Calculated properties

- BaZn(CN2)2 [Pbca], temperature: 300 K: r2SCAN median v_g (heat carriers) 2.2 km/s
- Ca2Ga2O2Se3 [P-3m1], at 600 K: r2SCAN+rVV10 median group velocity v_g of the heat carriers in the direction of maximum thermal conductivity 2.0 km/s, median heat-carrier lifetime in the most thermally conductive direction 9.3 ps
- CrSnSe3 [P21/m], at 300 K: r2SCAN+rVV10 median heat-carrier speed in the least thermally conductive direction 1.4 km/s, median heat-carrier lifetime in the least thermally conductive direction 110 ps
- Mo2SeS3 [P-6m2], temperature: 600 K: r2SCAN+rVV10 median heat-carrier speed in the least thermally conductive direction 1.6 km/s, median heat-carrier lifetime in the least thermally conductive direction 75 ps